{"compound": "Ca3Rh2", "space_group": "R-3", "method": "r2SCAN", "cell volume V (hexagonal axes, Z = 9) [Å³]": 1087}